First-principles data

Crystal; Space group; Theory; Result
NbNiPt; Pmmn, no. 59; SevenNet-l3i5 (machine-learned potential); "cell volume V 178.6 Å³; number of atoms in the cell 12"
PdAgZnTl; F-43m, no. 216; PET-OMat-S (machine-learned potential); unit cell volume (16 atoms) 290.4 Å³
AgCu4Al2; I4/mmm; PET-OMat-S (machine-learned potential); volume of the conventional unit cell (14 atoms) 187.5 Å³
Sc3Au2In2; Cmmm, no. 65; r2SCAN; cell volume (14 atoms) 293.6 Å³
LuSbO4; I41/a; BEEF-vdW; "conventional cell volume 303.8 Å³; number of atoms in the cell 24; volume per atom 12.66 Å³"
MgCdZn3SSe4; Cm, no. 8; LDA; unit cell volume (20 atoms) 460.4 Å³
Na2YSbTe4; P2/m; PBEsol; "unit cell volume 246.9 Å³; number of formula units Z 1; volume per atom 30.86 Å³"
NaCl-type CaTe; -; HSEsol; "volume of the unit cell (8 atoms) 252.3 Å³; volume per atom 31.54 Å³"